Calculated properties

FeRh2Sb in I4/mmm by SevenNet-l3i5 (machine-learned potential) -> unit-cell volume (Z = 2) 121.6 Å³, volume per atom 15.20 Å³
Mo8 Sb1 Si15 in P4mm, #99 by r²SCAN -> volume of the unit cell 330.2 Å³, number of formula units Z 1
K2 Na1 P1 in Cmcm, #63 by HSE -> unit cell volume (Z = 4) 517.3 Å³, volume per atom 32.33 Å³
Nb1 O3 Pb1 in Pm-3m, #221 by r²SCAN+rVV10 -> unit cell volume (5 atoms) 66.32 Å³
Cd1 O6 Pb1 Te1 in P312, #149 by r²SCANh -> volume of the conventional unit cell (9 atoms) 120.0 Å³
Al2 Ga1 Mn1 Ti4 in Pmmm, #47 by r²SCAN -> cell volume 128.2 Å³, number of atoms in the cell 8
BeAl2Ge2As4 in P-421m by r²SCAN+rVV10 -> unit cell volume (72 atoms) 1539 Å³
Al3 Ni1 Sc2 in P63/mmc, #194 by r²SCAN -> unit cell volume 199.3 Å³, number of atoms in the cell 12, volume per atom 16.61 Å³
L10 VIr in P4/mmm, #123 by HISS+SOC -> unit cell volume 26.65 Å³, number of atoms in the cell 2
Cd1 Fe3 O4 in Fmmm, #69 by PET-OMat-S (machine-learned potential) (remark: not the ground state) -> volume of the unit cell (Z = 4) 436.3 Å³, volume per atom 13.64 Å³
Co1 O1 in Cmc21, #36 by MACE-MPA-0 (machine-learned potential) (remark: doubtful: it relaxed to a cell whose proportions differ from the given one's by over 8%) -> volume of the conventional unit cell (Z = 4) 99.56 Å³, volume per atom 12.44 Å³
GdAlO3 perovskite by revPBE -> cell volume 217.2 Å³, number of formula units Z 4, volume per atom 10.86 Å³
N2 Sr1 Zr1 in I-42d, #122 by HSE -> unit cell volume 285.3 Å³, number of atoms in the cell 16, volume per atom 17.83 Å³
Mg2Cd3S5 in R3m by rev-vdW-DF2 -> unit cell volume (hexagonal axes) 732.1 Å³, number of formula units Z 3
Cd2 Se1 Te2 Zn1 in P3m1, #156 by PET-OMAD-S (machine-learned potential) -> conventional cell volume 361.1 Å³, number of formula units Z 2
Al2 Hf3 Nb1 in C2/m, #12 by HSEsol -> cell volume 224.8 Å³, number of formula units Z 2
Co2 Sc1 Ti1 in I4/mmm, #139 by r²SCAN (remark: doubtful) -> unit cell volume 114.8 Å³, number of formula units Z 2
LaRu4P12 in Im-3 by r²SCAN -> volume of the unit cell (34 atoms) 528.4 Å³
BaIrSiO6 in P312 by r²SCAN -> cell volume (Z = 1) 125.2 Å³
Se1 Te1 Zn2 in P-4m2, #115 by PET-MAD-S 1.6 (machine-learned potential) -> cell volume V 102.2 Å³, number of formula units Z 1, volume per atom 25.55 Å³
Cl3 Hg2 In2 in P-1, #2 by r²SCAN+rVV10 -> unit cell volume 199.4 Å³, number of formula units Z 1, volume per atom 28.48 Å³
Cu3Au-type HfRh3 by DFT-LDA -> unit cell volume (4 atoms) 57.68 Å³, volume per atom 14.42 Å³
Ba1 Mn1 O2 S1 in P4/mmm, #123 by CHGNet 0.3.0 (machine-learned potential) -> volume of the unit cell (Z = 1) 80.92 Å³
double perovskite Sr2VMoO6 by SevenNet-l3i5 (machine-learned potential) (remark: not the ground state) -> unit cell volume 513.9 Å³, number of formula units Z 4, volume per atom 12.85 Å³